Calculated properties

Y5Pa2O12 [#12] by r2SCAN shifted to the HSE06 gap → computed onset above band gap 0.01 eV, onset of direct absorption at 10 per μm 1.71 eV, efficiency of an ideal solar cell 0.5 μm thick by direct absorption 20.5 %
Na4(O2)F6 [#2] by r2SCAN shifted to the HSE06 gap → computed onset above band gap 0.08 eV, onset of direct absorption at 10 per μm 1.71 eV, direct absorption at 589 nm 7.1 per μm, efficiency of an ideal solar cell 0.5 μm thick by direct absorption 29.8 %
K2BiScTe4 [#10] by r2SCAN shifted to the HSE06 gap + SOC → computed onset above band gap 0.04 eV, onset of direct absorption at 10 per μm 1.84 eV, direct absorption at 589 nm 27 per μm, efficiency of an ideal solar cell 0.5 μm thick by direct absorption 31.0 %
RbCmTe4 [#125] by r2SCAN+rVV10 shifted to the HSE06 gap → computed onset above band gap 0.84 eV, onset of direct absorption at 10 per μm 1.84 eV, direct absorption at 589 nm 21 per μm, efficiency of an ideal solar cell 0.5 μm thick by direct absorption 13.3 %
Cs2MoBr2Cl4 [#139] by r2SCAN+U+rVV10 shifted to the HSE06 gap → computed onset above band gap 1.38 eV, onset of direct absorption at 10 per μm 2.92 eV, direct absorption at 589 nm 0.073 per μm, efficiency of an ideal solar cell 0.5 μm thick by direct absorption 5.4 %
SeS [C2] by r2SCAN+rVV10 shifted to the HSE06 gap → computed onset above band gap 0.27 eV, onset of direct absorption at 10 per μm 2.50 eV, direct absorption at 589 nm 0.00 per μm, efficiency of an ideal solar cell 0.5 μm thick by direct absorption 11.4 %
C28H22CuN4O6 [#2] by r2SCAN+rVV10 shifted to the HSE06 gap → computed onset above band gap 0.28 eV, onset of direct absorption at 10 per μm 2.93 eV, direct absorption at 589 nm 0.00 per μm, efficiency of an ideal solar cell 0.5 μm thick by direct absorption 6.8 %
CsNaMg2Bi2 [#99] by r2SCAN shifted to the HSE06 gap + SOC → computed onset above band gap 0.28 eV, onset of direct absorption at 10 per μm 1.55 eV, direct absorption at 589 nm 17 per μm, efficiency of an ideal solar cell 0.5 μm thick by direct absorption 0.3 %